A Ta monovacancy in AlTaO<sub>4</sub> (C2/m) was studied in r²SCAN with HSE06 band edges, where its trap level E<sub>t</sub> − E<sub>v</sub> (+/2+) equals 0.96 eV, its trap depth E<sub>c</sub> − E<sub>t</sub> (+/2+) equals 4.79 eV, its trap level E<sub>t</sub> − E<sub>v</sub> (0/+) equals 1.28 eV, its trap depth E<sub>c</sub> − E<sub>t</sub> (0/+) equals 4.46 eV, its trap level E<sub>t</sub> − E<sub>v</sub> (−/0) equals 1.88 eV and its trap depth E<sub>c</sub> − E<sub>t</sub> (−/0) equals 3.86 eV.
Within r²SCAN with HSE06 band edges, Co replacing Ga in tetragonal AgGaS<sub>2</sub> (growth conditions giving the lowest defect formation energy) is found to have a defect formation energy with E<sub>F</sub> halfway between the VBM and CBM of 0.45 eV.
KCaCoH<sub>6</sub> (F-43m) was studied in DFT-PBEsol (remark: without LO-TO splitting), where its highest optical phonon frequency at Γ equals 1827 cm⁻¹.
In4GaP5 (I-4) (-4.5% uniaxial strain along [100], other dimensions held) was studied in DFT-r2SCAN, where its computed band gap equals 1.31 eV. When unstrained Ga0.2In0.8P (alloy, F-43m) is measured, the band gap is 1.54 eV (single crystal, 300 K, direct, absorption).
Within r²SCAN+rVV10, AlGeSe (R-3m) (temperature: 600 K) is found to have an a-axis κ<sub>ph</sub> within one 100 nm crystallite of 8.3 W/(m K), a lattice thermal conductivity along the b axis within a single 100 nm grain of 8.3 W/(m K) and a c-axis κ<sub>ph</sub> within one 100 nm crystallite of 0.60 W/(m K).
Within r²SCAN + SOC, electron transport in KTlO<sub>2</sub> (R-3m) is found to have a S at carrier concentration 1e+18 cm⁻³ and T = 600 K of -442 uV/K, a S at carrier concentration 1e+19 cm⁻³ and T = 600 K of -249 uV/K and a S at carrier concentration 1e+20 cm⁻³ and T = 600 K of -92 uV/K.
Within DFT-r2SCAN, Ti<sub>6</sub>C (R-3) is found to have a magnetization M of 0.00 Bohr magnetons per atom.
Within GFN1-xTB (tight binding), 3R-MoS2 (R3m) (+1.5% uniaxial strain along [11-20]) (remark: doubtful: it relaxed to a cell whose proportions differ from the given one's by over 8%) is found to have a min. optical phonon freq. at Γ (imag. as negative) of 234.8 cm⁻¹.
Within DFT-HSE06, Cu<sub>2</sub>ZrTeSe<sub>2</sub> (C2/m) is found to have a computed lowest direct bandgap of 0.89 eV, a computed band gap with SOC of 0.56 eV and a computed SOC-corrected minimum direct gap of 0.83 eV.
Within DFT-r2SCAN, ZnGa<sub>8</sub>Al<sub>5</sub> (I-4) is found to have a L* of 92, a colour parameter a* of 0.00, a yellowness (b*) of -1 and a CIELAB chroma C* of 1.
Within DFT-HSE06, MgCd<sub>3</sub>SeTe<sub>3</sub> (R3m) is found to have a computed minimum direct band gap of 1.628 eV.
Ge<sub>2</sub>SiAs<sub>3</sub> (C2/m) was studied in r²SCAN+rVV10, where its bulk modulus divided by modulus of rigidity equals 1.39, its P-wave velocity V<sub>P</sub> equals 3.73 km s⁻¹, its transverse wave speed c<sub>T</sub> equals 2.26 km s⁻¹, its mean sound speed equals 2.49 km s⁻¹, its T<sub>Debye</sub> equals 260 K and its amorphous limit of the lattice thermal conductivity equals 0.56 W/(m K).
Within DFT-HSE06, tetragonal Heusler FeRh<sub>2</sub>Sb is found to have a V/N of 14.9 Å^3/atom.
Within PET-OMat-S (machine-learned potential), Pd<sub>2</sub>AgSn (P4/mmm) is found to have a formation enthalpy of -0.35 eV/atom.
Within DFT-r2SCAN, MnPd<sub>5</sub>Zn<sub>4</sub> (P4/mmm) is found to have a Mn 3d PDOS at E<sub>F</sub> (states/eV/Mn atom) of 0.23, a Pd 4d PDOS at E<sub>F</sub> (states/eV/Pd atom) of 0.10 and a Zn 3d PDOS at E<sub>F</sub> (states/eV/Zn atom) of 0.007.
Within DFT-HSE06, MgCu<sub>4</sub>In (F-43m) is found to have a computed band gap of 0.00 eV.
CoRuIr2 (I4/mmm) was studied in DFT-r2SCAN, where its optical dielectric constant (real part, 633 nm) equals -12 and its optical dielectric constant (imaginary part, 633 nm) equals 47.
Ba<sub>2</sub>Sc<sub>2</sub>O<sub>5</sub> (Pbcm) was studied in DFT-r2SCAN, where its formation enthalpy equals -3.41 eV/atom.
Positive charge carriers (holes) in Ir2 Nb1 Sb2 Sc1 (Pmn2_1) was studied in HSE06 + SOC, where its S at carrier concentration 1e+18 cm⁻³ and T = 600 K equals 570 uV/K, its S at carrier concentration 1e+19 cm⁻³ and T = 600 K equals 372 uV/K, its S at carrier concentration 1e+20 cm⁻³ and T = 600 K equals 179 uV/K and its S at carrier concentration 1e+21 cm⁻³ and T = 600 K equals 51 uV/K.
Within DFT-r2SCAN, Na<sub>3</sub>Sr<sub>3</sub>GaP<sub>4</sub> (P6<sub>3</sub>mc) is found to have a powder SHG coefficient of 13.0 pm/V, a max. d<sub>SHG</sub> (all polarizations parallel) of 19.9 pm/V and a Miller's delta of 0.073 pm/V.
Sr on La's site next to a vacancy of La in hexagonal La2O3 (P-3m1) was studied in PBE0 (remark: the host may rearrange around Sr_La–v_La(0); the host may rearrange around v_La(0)), where its complex binding energy (positive if bound) for (Sr<sub>La</sub>-V<sub>La</sub>)<sup>0</sup> from Sr<sub>La</sub><sup>0</sup> + V<sub>La</sub><sup>0</sup> equals 1.22 eV.
Within DFT-r2SCAN, Ni3Pd2Se8 (C2/m) is found to have a formation enthalpy of -0.28 eV/atom.
Y<sub>5</sub>Au<sub>4</sub>In (P4/mmm) was studied in DFT-r2SCAN, where its Y 4d PDOS at E<sub>F</sub> (states/eV/Y atom) equals 0.72, its Au 5d PDOS at E<sub>F</sub> (states/eV/Au atom) equals 0.083, its In 5s PDOS at E<sub>F</sub> (states/eV/In atom) equals 0.049 and its In 5p PDOS at E<sub>F</sub> (states/eV/In atom) equals 0.34.
Within DFT-HSE06, interstitial H in K<sub>5</sub>Y<sub>2</sub>Si<sub>4</sub>O<sub>13</sub>F (P2<sub>1</sub>/m) is found to have a trap level E<sub>t</sub> − E<sub>v</sub> (−/+) of 4.20 eV and a trap depth E<sub>c</sub> − E<sub>t</sub> (−/+) of 1.97 eV.